Calculated properties

1. grumiplucite (Bi₂HgS₄): r2SCAN + SOC (remark: The undoped crystal's own electrons and holes change the coefficient by 10 μV/K or more up to 10¹⁸ per cm³ at 900 K, and the second set's often at heavier doping and lower temperature too. Those values hang on the gap, and on giving electrons and holes the same relaxation time. r2SCAN usually makes a gap too narrow. HSE06 gives these bands a gap of 1.35 eV) Seebeck coefficient at zero doping and T = 600 K -390 μV/K, Seebeck coefficient at zero doping and T = 900 K -317 μV/K
2. IrWO₆ (iridium tungsten oxide) [P2₁/c], at 600 K: r²SCAN (remark: metallic, and in good metals electrons carry most of the heat; the lattice part leaves out scattering by electrons, so may be too high) lattice thermal conductivity κ_L 6.9 W m-1 K-1, κ_lat without phonon-isotope scattering 6.9 W m-1 K-1, lattice thermal conductivity at a grain size of 100 nm 6.1 W m-1 K-1, lattice contribution to the thermal diffusivity 2.3 mm²/s, C_V per unit volume 2.95 MJ/(m³ K), heat-capacity-weighted anharmonic linewidth (% of frequency) 3.9
3. Sr2MgZn3In4 [P-4m2]: r²SCAN principal component of the electric field gradient at the strontium site 2.57 ×10²¹ V/m², EFG asymmetry parameter η at the Sr site 0.42, magnitude of the Sr quadrupole coupling constant 19.0 MHz, maximum strontium nuclear quadrupole resonance (NQR) frequency 3.12 MHz, principal component of the electric field gradient at the magnesium site -0.73 ×10²¹ V/m², EFG asymmetry parameter η at the Mg site 0.00
4. HfZrO₄ (hafnium zirconium oxide) [Pc], Hf-site W, an ordered alloy: HSE (remark: shallow levels aren't counted) upper limit of the stable charge-state range 2 e
5. intermetallic LaIr₂Zn₅ [Immm]: r²SCAN elastic constant C44 18.1 GPa, elastic constant C55 22.1 GPa, elastic constant C66 45.4 GPa
6. LiTlNpSe₃ (lithium thallium neptunium selenide) [Cmcm]: r2SCAN+rVV10 hole effective mass along the a axis 1.6 m_e, hole mass along the b-axis 2.7 m_e, c-axis hole effective mass 3.1 m_e
7. Na₂NiIO₆ [C2/m]: r²SCAN magnitude of the Ni quadrupole coupling constant 11.7 MHz, maximum nickel nuclear quadrupole resonance (NQR) frequency 5.85 MHz, principal component of the electric field gradient at the iodine site 0.74 ×10²¹ V/m², EFG asymmetry parameter η at the I site 0.44, magnitude of the I quadrupole coupling constant 12.4 MHz, maximum iodine nuclear quadrupole resonance (NQR) frequency 3.59 MHz
8. MgZn₂TeO₆ [C2/c], negative charge carriers (e⁻): HSE06 + SOC thermoelectric power (TEP) at 300 K with doping of 1e+18 per cubic centimetre -353 μV/K, thermoelectric power (TEP) at 300 K with doping of 1e+19 per cubic centimetre -168 μV/K, thermoelectric power (TEP) at 300 K with doping of 1e+20 per cubic centimetre -47 μV/K